monoclinic sodium hexatitanate (space group C2/m) was studied in r2SCAN shifted to the HSE06 gap, where its refractive index at 589 nm (along a) equals 2.13, its refractive index at 589 nm (along b) equals 2.14 and its refractive index at 589 nm (perpendicular to the ab plane) equals 2.25.
Within ensemble Monte Carlo (on r2SCAN's valleys corrected by HSE06), trigonal Ca2MgTe3 (space group P-3m1) (bands: hse06, direction: fastest, kelvin: 300, field: 100, length: 50) is found to have a maximum drift velocity of electrons of 0.91 10⁷ cm/s, a field at which electrons reach 90% of their maximum velocity of 120 kV/cm, a drift velocity of electrons at 100 kV/cm of 0.75 10⁷ cm/s, a mean energy of electrons at 100 kV/cm of 0.087 eV, a mean velocity of electrons over their first 50 nm at 100 kV/cm of 0.72 10⁷ cm/s and an electron mobility along the field by Monte Carlo of 99 cm²/(V s).
Within DFT (r2SCAN), orthorhombic CaSn3S4 (space group Cmmm) is found to have a mean Bader basin volume (Ca) of 13.6 Å³, a mean Bader basin volume (Sn) of 22.4 Å³ and a mean Bader basin volume (S) of 28.6 Å³.
Within DFT (r2SCAN), monoclinic Mn2ZnGa2 (space group C2/m) is found to have a log moment slope with log volume of 0.72 and a hydrostatic bulk modulus of 63.7 GPa.
triclinic Ba2NiTe4O10Cl2 (space group P-1) (300 K) was studied in r2SCAN+U, where its frequency below which heat is carried in 100 nm grains (50%) equals 43 cm-1 and its frequency below which heat is carried in 100 nm grains (90%) equals 284 cm-1.
hexagonal Nd3CuGeS7 (space group P6_3) was studied in DFT (r2SCAN) (remark: 4f moments left out), where its magnetic moment equals 0.00 μB per atom.
Within HSE06 with spin–orbit coupling, n-type conduction in tetragonal Zr2TiPd4Sb4 (space group I-42m) is found to have a Seebeck coefficient at 600 K (doping 1e+18 per cm³) of -629 μV/K, a Seebeck coefficient at 600 K (doping 1e+19 per cm³) of -438 μV/K, a Seebeck coefficient at 600 K (doping 1e+20 per cm³) of -258 μV/K and a Seebeck coefficient at 600 K (doping 1e+21 per cm³) of -118 μV/K.
Within DFT (r2SCAN), tetragonal MgAgGa2 (space group I4/mmm) is found to have a nearest neighbours (Ag–Ga) of 2.84 Å, a nearest neighbours (Ga–Ga) of 2.91 Å and a nearest neighbours (Mg–Ga) of 2.91 Å.